Calculated properties

r2SCAN + spin-orbit coupling predicts that holes in MgAg2SiS4 in I-4, tetragonal has a Seebeck coefficient (1e+18 cm⁻³ doping, 600 K) of 749 μV K⁻¹, a Seebeck coefficient (1e+19 cm⁻³ doping, 600 K) of 551 μV K⁻¹, a Seebeck coefficient (1e+20 cm⁻³ doping, 600 K) of 354 μV K⁻¹ and a Seebeck coefficient (1e+21 cm⁻³ doping, 600 K) of 169 μV K⁻¹.
r2SCAN+rVV10 gives AlInMnTe4 in I-4, tetragonal (temperature: 300 K) an intragrain lattice thermal conductivity along a for a grain size of 100 nm of 1.7 W/mK, a lattice thermal conductivity along the b axis within a single 100 nm grain of 1.7 W/mK and a phonon thermal conductivity in the c direction inside one 100 nm grain of 2.4 W/mK.
GGA-PBEsol gives In5P4Sb in Cm, monoclinic (uniaxial [100] strain of +3%, laterally clamped) an energy relative to the unstrained structure of 8.008 meV/atom and a σ_uniaxial (tensile > 0) of 3.126 GPa.
r²SCAN predicts that GaAgSc2 in Fm-3m, cubic has a cell volume per atom of 19.4 Å3/atom.
r²SCAN predicts that YbRe3O12 in P63/m has a volume magnetization μ_0M of 0.045 T.
r2SCAN+rVV10 gives Sn2AgLaTe4 in P2/m, monoclinic a distance to the convex hull of 103 meV/atom, an E_coh per atom of 3.70 eV per atom, a D_calc of 6.49 g/cm3 and a spin-orbit-corrected formation energy per atom of -0.644 eV per atom.
r²SCAN predicts that AuNb2N in Cmcm, orthorhombic has a cell volume per atom of 14.3 Å3/atom.
r²SCAN gives YAlO3 in R-3, rhombohedral a CBM effective mass of 2.07 m₀.